Task: estimate the DFT-HSE06 result for the S–Al complex (S_{N}–Al_{Ga}) in wurtzite gallium nitride (P6_3mc, no. 186).
Answer: association energy for (Al_{Ga}–S_{N})^• formed from Al_{Ga}^× + S_{N}^• (isolated defects minus complex) -0.07 eV

Task: estimate the DFT-r2SCAN result for the Y–Sr complex (Y_{Hf}–Sr_{Hf}) in monoclinic hafnia (remark: the host may rearrange around Sr_Hf–Y_Hf(-1); the host may rearrange around Sr_Hf(0)).
Answer: association energy for (Sr_{Hf}–Y_{Hf})′ formed from Sr_{Hf}^× + Y_{Hf}′ (isolated defects minus complex) 0.43 eV